Calculated properties

DFT (r2SCAN) gives triclinic Ta6S (space group P-1) an elastic constant C44 of 106 GPa, an elastic constant C55 of 62.2 GPa, an elastic constant C66 of 93.0 GPa, an elastic constant C14 of 5.3 GPa, an elastic constant C15 of -21.8 GPa and an elastic constant C16 of 7.3 GPa.
r2SCAN+U predicts that triclinic MnIn(BO3)2 (space group P-1) has a specific heat at constant volume at 298 K of 0.543 kJ/(kg K).
r2SCAN+U predicts that VO2 (space group F-43m) has a stabilization energy of the best altermagnetic state over the best non-altermagnetic state of -220.9 meV per magnetic atom.
DFT (r2SCAN) gives an YZn3 contact to Si (100) an interfacial energy per unit area (γ_int) of 0.55 J m⁻².
DFT (r2SCAN) gives Sc3Zr2N4 (space group R-3m) a CIELAB lightness L* of 82, a CIE a* of -5, a b* coordinate in CIELAB colour space of 25 and a chroma C* of 25.
DFT (r2SCAN) gives Ag2MgSnS4 (space group P-42m) a position of the strongest Raman peak of 325 1/cm, an area fraction of the most intense Raman line in per cent of 48, a scattering efficiency of the strongest Raman-active phonon of 7700 ×10⁻⁹ per cm per sr, a Raman efficiency (total) of 16000 ×10⁻⁹ per cm per sr and an average electronic dielectric constant of 5.96.
DFT (r2SCAN) predicts that orthorhombic Au4BiSb (space group Amm2) (remark: elastically unstable) has an elastic constant C44 of -3.6 GPa, an elastic constant C55 of 23.1 GPa and an elastic constant C66 of 19.4 GPa.
r2SCAN with spin–orbit coupling predicts that trigonal Cs3Ag2PdF9 (space group P-3m1) has an E_g (r2SCAN+SOC) of 0.19 eV.
r2SCAN+rVV10 with HSE06 band edges gives Ag vacancy in C6H6AgNO3S (space group P21/c) (remark: further charges may be stable) a trap level E_t − E_v (0/-) of 1.54 eV and a trap depth E_c − E_t (0/-) of 2.69 eV.
hybrid DFT (HSE06) predicts that trigonal ordered Cd0.125Zn0.875O (space group P3m1) has a computed largest energy gap near the Fermi level of 1.683 eV and a computed occupied-unoccupied gap of 1.683 eV.
DFT (r2SCAN) predicts that Sr2Cu4Ga3Ge (space group P-4m2) has a CIELAB lightness L* of 86, a CIE a* of 1, a b* coordinate in CIELAB colour space of 8 and a chroma C* of 8.
r2SCAN+U predicts that orthorhombic Na2ScCrF8 (space group Cmmm) has a spacing between the uppermost valence band and the next one of like spin of 0.01 eV and an energy spacing ΔE between the α- and β-spin valence-band tops of 2.01 eV.